First-principles data

At the DFT-r2SCAN level, Ba2 F8 Pb1 (space group Cm) shows a nearest neighbours (Pb–F) of 2.08 Å and a nearest neighbours (Ba–F) of 2.62 Å.
According to r2SCAN+U, CaZnMn(AsO4)2(OH)·H2O (space group P1) has a nearest neighbours (H–O) of 1.00 Å, a nearest neighbours (As–O) of 1.66 Å, a nearest neighbours (Mn–O) of 1.90 Å, a nearest neighbours (Zn–O) of 2.03 Å and a nearest neighbours (Ca–O) of 2.39 Å.
According to DFT-r2SCAN, Ba2RuO5 (space group I4mm) has a nearest neighbours (Ru–O) of 1.69 Å and a nearest neighbours (Ba–O) of 2.74 Å.
At the DFT-r2SCAN level, BiCu6O8 (space group Fm-3m) shows a nearest neighbours (Cu–O) of 1.93 Å and a nearest neighbours (Bi–O) of 2.33 Å.
According to r2SCAN+rVV10, 3R-tungsten disulfide (space group R3m) has a nearest neighbours (W–S) of 2.41 Å.
At the r2SCAN+U level, Co1 Hf1 La2 O6 (space group P21/c) shows a nearest neighbours (Hf–O) of 2.07 Å, a nearest neighbours (Co–O) of 2.13 Å and a nearest neighbours (La–O) of 2.39 Å.
At the DFT-r2SCAN level, Ca2CoGa3 (space group P63/mmc) shows a nearest neighbours (Co–Ga) of 2.60 Å and a nearest neighbours (Ca–Ga) of 3.07 Å.
According to DFT-r2SCAN, In3 La1 Ni1 (space group Pnma) has a nearest neighbours (Ni–In) of 2.59 Å and a nearest neighbours (La–In) of 3.29 Å.
At the DFT-r2SCAN level, Ge1 Sn2 Sr6 (space group P-62m) shows a nearest neighbours (Sr–Ge) of 3.32 Å and a nearest neighbours (Sr–Sn) of 3.35 Å.
At the DFT-r2SCAN level, Ba3 In2 Zn9 (space group Immm) shows a nearest neighbours (Zn–Zn) of 2.64 Å, a nearest neighbours (Zn–In) of 2.85 Å and a nearest neighbours (Ba–Zn) of 3.29 Å.
At the r2SCAN+U level, B1 Mn1 Ni1 O4 (space group Pc) shows a nearest neighbours (B–O) of 1.34 Å, a nearest neighbours (Mn–O) of 1.86 Å and a nearest neighbours (Ni–O) of 1.97 Å.
At the r2SCAN+rVV10 level, Cs3 In1 S8 U3 (space group R-3m) shows a nearest neighbours (In–S) of 2.73 Å, a nearest neighbours (U–S) of 2.77 Å and a nearest neighbours (Cs–S) of 3.48 Å.